First-principles data

With LAK, we obtain for P substituting for C in HfZr2CN2 (I4/mmm) (1 in 5) (remark: doubtful: it includes the strain energy of another functional's geometry) a substitution energy E_sub of 1.6 eV.
Calculations on Pb incorporated on the Sb sublattice (Pb_Sb) in rhombohedral Bi2Sb2S3 (R-3m) (1 out of 8) with r2SCAN+rVV10 yield a substitution energy E_sub of 0.6 eV.
Calculations on Si incorporated on the C sublattice (Si_C) (5-fold site) in monoclinic magnesium sesquicarbide (C2/m) (1 out of 36) with PBEsol yield a substitution energy E_sub of 2.1 eV.
With PBEsol, we obtain for Au incorporated on the Ni sublattice (Au_Ni) in cubic Ni-Ag-In compound Ni4AgIn (F-43m) (1 out of 16) (remark: not the ground state; doubtful) a substitution energy E_sub of 0.3 eV.
With r2SCAN, we obtain for Zn incorporated on the Co sublattice (Zn_Co) (6-fold site) in hexagonal Co-Al compound Co2Al5 (P63/mmc) (1 out of 8) a substitution energy E_sub of 2.4 eV.
With LDA, we obtain for Bi incorporated on the Mg sublattice (Bi_Mg) in magnesium aluminate spinel (Fd-3m) (1 out of 8) (remark: doubtful: it includes the strain energy of another functional's geometry) a substitution energy E_sub of 9.0 eV.
With PET-OMat-S (machine-learned potential), we obtain for Br substituting for Te (site 2 of 2) in CsKNa2Te2 (P4mm) (1 in 8) a substitution energy E_sub of -0.2 eV.
Calculations on Sn incorporated on the Sb sublattice (Sn_Sb) (site 5 of 7) in monoclinic indium aluminum antimonide (In4Al3Sb7) (Cm) (1 out of 21) with r2SCAN (remark: doubtful) yield a substitution energy E_sub of 0.9 eV.
Calculations on S incorporated on the O sublattice (S_O) (next to 1 P) in tetragonal Y2VPO8 (I-4m2) (1 out of 24) with r2SCAN yield a substitution energy E_sub of 4.3 eV.
With PBEsol, we obtain for W incorporated on the Ti sublattice (W_Ti) in L12 TiIr3 (Pm-3m) (1 out of 8) a substitution energy E_sub of 1.1 eV.
With r2SCAN, we obtain for Rh incorporated on the Ti sublattice (Rh_Ti) in tetragonal Ti-Au compound TiAu2 (I4/mmm) (1 out of 9) (remark: doubtful: it includes the strain energy of another functional's geometry) a substitution energy E_sub of 2.1 eV.
Calculations on Fe incorporated on the Rh sublattice (Fe_Rh) (site 1 of 2) in orthorhombic Nb-Rh compound NbRh (Pmma) (1 out of 12) with PBEsol yield a substitution energy E_sub of 1.1 eV.